AgNi3In in C2/m
functional: LDA
magnetic moment: 0.00 μB per formula unit

YbZnSn in P63mc
functional: r2SCAN
magnetic moment: 0.00 μB per formula unit

RbMo3S3 in P63/m
functional: r2SCAN
magnetic moment: 0.00 μB per formula unit

NaV2S4 in P2/m
functional: PBEsol
magnetic moment: 0.00 μB per formula unit

TaCoSi2 in Pnma
functional: r2SCAN
magnetic moment: 0.43 μB per formula unit

Na2WO4 in Fddd
functional: r2SCAN
magnetic moment: 0.00 μB per formula unit

V2BO4 in F-43m
functional: PBE
magnetic moment: 0.99 μB per formula unit

Sr3BiI3 in Pm-3m
functional: r2SCAN+rVV10
magnetic moment: 0.00 μB per formula unit

CuSiF6·4H2O in P21/c
functional: r2SCAN+U+rVV10
magnetic moment: 1.0 μB per formula unit

Ir2Bi7I3 in Cm
functional: r2SCAN+rVV10
magnetic moment: 0.00 μB per formula unit

MnNi5 in Amm2
functional: r2SCAN
magnetic moment: 7.17 μB per formula unit

BaHfTe2Se in Pnma
functional: r2SCAN+rVV10
magnetic moment: 0.00 μB per formula unit

V2Ni6Ir in C2/m
functional: r2SCAN
magnetic moment: 0.00 μB per formula unit

CaCoSi2O6 in C2/c
functional: PBEsol
remark: other calculations of this phase find no net moment
magnetic moment: 3.0 μB per formula unit

Cs2FeSe2O6 in R-3m
functional: r2SCAN
remark: another spin order may be lower
magnetic moment: 4.00 μB per formula unit

Sn4As3I in Pm-3m
functional: r2SCAN+rVV10
magnetic moment: 0.00 μB per formula unit

trirutile ZnSb2O6
functional: r2SCAN
magnetic moment: 0.00 μB per formula unit

Li2MoO4 in I-42m
functional: PBE
magnetic moment: 0.00 μB per formula unit

Ag5Gd2In3O10 in R-3m
functional: r2SCAN
magnetic moment: 0.00 μB per formula unit

MgRh2S4 in Fd-3m
functional: r2SCAN
magnetic moment: 0.00 μB per formula unit

tetragonal WO3 in P4/nmm
functional: HSE06
magnetic moment: 0.00 μB per formula unit

VSCl in I41md
functional: r2SCAN+rVV10
magnetic moment: 2.00 μB per formula unit

Fe2Be in I4/mcm
functional: r2SCAN
magnetic moment: 4.90 μB per formula unit

CrAg3Se4 in P-43m
functional: r2SCAN
magnetic moment: 1.18 μB per formula unit

K3FeF6 in Fm-3m
functional: PBE+U
remark: other calculations of this phase find no net moment
magnetic moment: 5.0 μB per formula unit

Zr5Zn4 in I4/mmm
functional: r2SCAN
magnetic moment: 0.00 μB per formula unit

Fr2KEuBr6 in Fm-3m
functional: r2SCAN+rVV10
magnetic moment: 6.0 μB per formula unit

BaAuGaSe3 in Fdd2
functional: r2SCAN
magnetic moment: 0.00 μB per formula unit

Tl4IBr3 in Im-3m
functional: r2SCAN+rVV10
magnetic moment: 0.00 μB per formula unit

SrVFeO4 in Cm
functional: PBE+U
magnetic moment: 0.00 μB per formula unit

Be15Ti6Co8 in Fm-3m
functional: PBE
magnetic moment: 0.00 μB per formula unit

SrNi4O8 in R-3m
functional: r2SCAN
remark: other calculations of this phase find no net moment
magnetic moment: 1.96 μB per formula unit